crystal; space group; method; result
TaFe2Zn; Fm-3m; r²SCAN; "hull distance 162 meV atom⁻¹; atomization energy per atom 4.62 eV atom⁻¹; N(E_F) 1.15 per eV per atom; unrenormalized Sommerfeld coefficient γ_0 10.80 mJ/(mol K²); volumetric mass density 11.06 g/cm3; ΔE_f with SOC 0.066 eV atom⁻¹"
Sr2AgZn3; Fmmm, orthorhombic; r²SCAN; "hull distance 10 meV atom⁻¹; atomization energy per atom 2.07 eV atom⁻¹; N(E_F) 0.64 per eV per atom; unrenormalized Sommerfeld coefficient γ_0 9.00 mJ/(mol K²); volumetric mass density 5.19 g/cm3"
RhPd2Ga3; P4/mmm, tetragonal; r²SCAN; "hull distance 77 meV atom⁻¹; atomization energy per atom 4.30 eV atom⁻¹; N(E_F) 0.34 per eV per atom; unrenormalized Sommerfeld coefficient γ_0 4.86 mJ/(mol K²); volumetric mass density 10.2 g/cm3"
Zr2TiPd9; P4/mmm, tetragonal; r²SCAN; "hull distance 19 meV atom⁻¹; atomization energy per atom 5.18 eV atom⁻¹; N(E_F) 0.19 per eV per atom; unrenormalized Sommerfeld coefficient γ_0 5.4 mJ/(mol K²); volumetric mass density 10.55 g/cm3"
Sc7NBr12; R-3, rhombohedral; r²SCAN+rVV10; "hull distance 0.0 meV atom⁻¹; atomization energy per atom 4.44 eV atom⁻¹; N(E_F) 0.15 per eV per atom; unrenormalized Sommerfeld coefficient γ_0 7.2 mJ/(mol K²); volumetric mass density 4.40 g/cm3"
HfNiCuIn; P-3m1, trigonal; r²SCAN; "hull distance 31 meV atom⁻¹; atomization energy per atom 4.65 eV atom⁻¹; N(E_F) 0.52 per eV per atom; unrenormalized Sommerfeld coefficient γ_0 4.88 mJ/(mol K²); volumetric mass density 10.75 g/cm3; ΔE_f with SOC -0.324 eV atom⁻¹"
La2Ir2Al; C2/c, monoclinic; r²SCAN; "hull distance 0.0 meV atom⁻¹; atomization energy per atom 6.02 eV atom⁻¹; N(E_F) 0.42 per eV per atom; unrenormalized Sommerfeld coefficient γ_0 5.00 mJ/(mol K²); volumetric mass density 10.23 g/cm3; ΔE_f with SOC -0.865 eV atom⁻¹"
TaMo2Cr; F-43m, cubic; r²SCAN; "hull distance 169 meV atom⁻¹; atomization energy per atom 5.64 eV atom⁻¹; N(E_F) 0.59 per eV per atom; unrenormalized Sommerfeld coefficient γ_0 5.60 mJ/(mol K²); volumetric mass density 11.65 g/cm3"
Ti6Ni5Pt; P-1, triclinic; r²SCAN; "hull distance 42 meV atom⁻¹; atomization energy per atom 5.23 eV atom⁻¹; N(E_F) 0.79 per eV per atom; unrenormalized Sommerfeld coefficient γ_0 22.3 mJ/(mol K²); volumetric mass density 7.79 g/cm3; ΔE_f with SOC -0.479 eV atom⁻¹"
La5In2; Ibam; r²SCAN; "hull distance 36 meV atom⁻¹; atomization energy per atom 3.89 eV atom⁻¹; N(E_F) 0.95 per eV per atom; unrenormalized Sommerfeld coefficient γ_0 15.68 mJ/(mol K²); volumetric mass density 6.50 g/cm3"
HfCuAuZn; F-43m, cubic; r²SCAN; "hull distance 54 meV atom⁻¹; atomization energy per atom 4.11 eV atom⁻¹; N(E_F) 0.34 per eV per atom; unrenormalized Sommerfeld coefficient γ_0 3.20 mJ/(mol K²); volumetric mass density 13.08 g/cm3; ΔE_f with SOC -0.345 eV atom⁻¹"
Ca2HfNbN4; P2/m, monoclinic; r²SCAN; "hull distance 14 meV atom⁻¹; atomization energy per atom 6.11 eV atom⁻¹; N(E_F) 0.22 per eV per atom; unrenormalized Sommerfeld coefficient γ_0 4.16 mJ/(mol K²); volumetric mass density 6.77 g/cm3; ΔE_f with SOC -1.591 eV atom⁻¹"
ZnIrAsO6; P-31c, trigonal; r²SCAN; "hull distance 70 meV atom⁻¹; atomization energy per atom 4.32 eV atom⁻¹; N(E_F) 0.09 per eV per atom; unrenormalized Sommerfeld coefficient γ_0 1.89 mJ/(mol K²); volumetric mass density 7.54 g/cm3; ΔE_f with SOC -1.165 eV atom⁻¹"
Ag2Au3Zn2; Immm, orthorhombic; r²SCAN; "hull distance 66 meV atom⁻¹; atomization energy per atom 2.81 eV atom⁻¹; N(E_F) 0.27 per eV per atom; unrenormalized Sommerfeld coefficient γ_0 4.41 mJ/(mol K²); volumetric mass density 13.32 g/cm3; ΔE_f with SOC -0.102 eV atom⁻¹"
CrRuIr2; Pmm2; r²SCAN; "hull distance 2 meV atom⁻¹; atomization energy per atom 6.19 eV atom⁻¹; N(E_F) 0.55 per eV per atom; unrenormalized Sommerfeld coefficient γ_0 5.16 mJ/(mol K²); volumetric mass density 16.4 g/cm3; ΔE_f with SOC -0.189 eV atom⁻¹"
Ba2Pd3PtSn4; P-4m2, tetragonal; r²SCAN; "hull distance 20 meV atom⁻¹; atomization energy per atom 4.28 eV atom⁻¹; N(E_F) 0.52 per eV per atom; unrenormalized Sommerfeld coefficient γ_0 12.3 mJ/(mol K²); volumetric mass density 8.57 g/cm3; ΔE_f with SOC -0.759 eV atom⁻¹"
BaCuSn2Se4; Cmcm, orthorhombic; r²SCAN+rVV10; "hull distance 49 meV atom⁻¹; atomization energy per atom 3.89 eV atom⁻¹; N(E_F) 0.30 per eV per atom; unrenormalized Sommerfeld coefficient γ_0 5.68 mJ/(mol K²); volumetric mass density 5.98 g/cm3; ΔE_f with SOC -0.870 eV atom⁻¹"
MgCuAl4; Cmcm, orthorhombic; r²SCAN; "hull distance 49 meV atom⁻¹; atomization energy per atom 3.41 eV atom⁻¹; N(E_F) 0.31 per eV per atom; unrenormalized Sommerfeld coefficient γ_0 4.38 mJ/(mol K²); volumetric mass density 3.24 g/cm3"
Hf2Pd2In; P4/mbm, tetragonal; r²SCAN; "hull distance 10 meV atom⁻¹; atomization energy per atom 5.34 eV atom⁻¹; N(E_F) 0.47 per eV per atom; unrenormalized Sommerfeld coefficient γ_0 5.50 mJ/(mol K²); volumetric mass density 12.01 g/cm3; ΔE_f with SOC -0.676 eV atom⁻¹"
Ta5Nb2V; Pbam, orthorhombic; r²SCAN; "hull distance 47 meV atom⁻¹; atomization energy per atom 7.15 eV atom⁻¹; N(E_F) 1.16 per eV per atom; unrenormalized Sommerfeld coefficient γ_0 21.92 mJ/(mol K²); volumetric mass density 13.42 g/cm3; ΔE_f with SOC 0.012 eV atom⁻¹"
LaGaAl3; I4mm, tetragonal; r²SCAN; "hull distance 0.0 meV atom⁻¹; atomization energy per atom 3.98 eV atom⁻¹; N(E_F) 0.50 per eV per atom; unrenormalized Sommerfeld coefficient γ_0 5.85 mJ/(mol K²); volumetric mass density 4.65 g/cm3"
Mg5Zn24; I-43m, cubic; r²SCAN; "hull distance 37 meV atom⁻¹; atomization energy per atom 1.57 eV atom⁻¹; N(E_F) 0.31 per eV per atom; unrenormalized Sommerfeld coefficient γ_0 21.5 mJ/(mol K²); volumetric mass density 6.37 g/cm3"
NiPd4Pt; P2/m; r²SCAN; "hull distance 26 meV atom⁻¹; atomization energy per atom 4.48 eV atom⁻¹; N(E_F) 1.09 per eV per atom; unrenormalized Sommerfeld coefficient γ_0 15.42 mJ/(mol K²); volumetric mass density 13 g/cm3; ΔE_f with SOC -0.023 eV atom⁻¹"
Pd4GaSi; Pnma, orthorhombic; r²SCAN; "hull distance 0.0 meV atom⁻¹; atomization energy per atom 4.65 eV atom⁻¹; N(E_F) 0.31 per eV per atom; unrenormalized Sommerfeld coefficient γ_0 4.32 mJ/(mol K²); volumetric mass density 9.94 g/cm3"